Compound	Symmetry	Case	Functional	Remark	Result
monoclinic BeCd5S3Te3	Cm, #8	-	MACE-MPA-0 (machine-learned potential)	-	G_VRH 15.14 GPa; Hill-averaged Young's modulus 40.59 GPa; ν_VRH 0.341; isotropic aggregate VP 3.502 km s⁻¹; transverse elastic wave velocity in the polycrystal 1.722 km s⁻¹; Debye temperature ΘD from the average sound velocity 188.5 K
rhombohedral Fe9Mo2Sc	R-3m, #166	-	r²SCAN	-	magnetic moment on the scandium atom -0.43 μ_B; magnetic moment on the molybdenum atom -0.28 μ_B
monoclinic AgCuO3	P2, #3	2 + 2 superlattice	GW (G0W0@r2SCAN)	doubtful: differences from other cells or methods may come from unequal k-meshes, smearings or other settings	calculated energy gap 1.02 eV
tetragonal F2Na2O8SiU2	I4_1/amd, #141	-	r²SCAN	-	phonon cut-off frequency ν_max 1057 cm^-1; mean vibrational frequency 345 cm^-1; Debye temp. (from avg. phonon frequency) 661 K; width of the widest forbidden frequency range between phonon bands 123 cm^-1; zero-point energy 64.1 meV/atom; specific heat at constant volume at 298 K 0.405 J/g·K
monoclinic CoFe2Mn3	P2/m, #10	at 8 GPa	GGA-PBEsol	-	unit-cell parameter a 4.194 Å; b 2.400 Å; lattice parameter c 5.906 Å; density 9.367 g/cm^3; average nearest-neighbor distance ⟨dNN⟩ 2.394 Å; minimum first-shell distance around Mn 2.393 Å
hexagonal CaCuSb	P6_3/mmc, #194	Sb self-interstitial	r2SCAN with HSE06 band edges	further charges may be stable	(−/0) charge transition level above the VBM 0.01 eV; (−/0) charge transition level below the CBM 0.29 eV
hexagonal BaSe3V	-	-	r2SCAN + spin-orbit coupling	-	orbital moment per V atom (M ∥ c) -0.040 μ_B; μ_orb of V (spins ∥ a) -0.019 μ_B
P63/mmc Nb2AlC(0001) on P63mc ZnO(10-10)	-	-	r2SCAN+rVV10	-	closest atomic contact across the interface 2.03 Å; interface dipole Δ 0.266 eV
Cs4BaPu3O12	R-3	-	r2SCAN+U	-	number of 5p electrons per cesium atom in filled states 5.9; DOS-weighted average of E − E_VBM over occupied Cs 5p states -7.02 eV; number of 5p electrons per barium atom in filled states 5.9; DOS-weighted average of E − E_VBM over occupied Ba 5p states -11.41 eV; number of 6d electrons per plutonium atom in filled states 1.6; DOS-weighted average of E − E_VBM over occupied Pu 6d states -3.51 eV
2H-S2W	P6_3/mmc, #194	Cl-for-S substitution	r2SCAN+rVV10 with HSE06 band edges	-	E_ZPL (hole capture, initial charge 0) 1.12 eV; reorganization energy for hole capture by the q = 0 defect 0.33 eV; avg. phonon energy (h⁺ capture at q = 0) 24 meV; Huang–Rhys factor (lower bound) for hole capture in the 0 charge state 13.7; classical activation energy for non-radiative capture of a hole by the defect with charge 0 0.48 eV; photoluminescence peak energy for radiative recombination of a valence-band hole with the defect in charge state 0 0.79 eV
orthorhombic O8RaSrY4	Pmc2_1, #26	-	r²SCAN	-	mean Bader atomic volume of radium 24.6 Å³; mean Bader atomic volume of strontium 16.9 Å³; mean Bader atomic volume of yttrium 12.6 Å³; mean Bader atomic volume of oxygen 15.5 Å³
orthorhombic B10Ce2Ni	Pbam, #55	-	r²SCAN	-	bare Drude plasma energy 2.46 eV; lowest principal unscreened plasma frequency 2.07 eV; energy of the lowest plasmon mode 17.71 eV; solar absorptance at zero transmittance 51 %; visible transmittance T_vis at a film thickness of 10 nm 35 %; width of the hyperbolic region 0.00 eV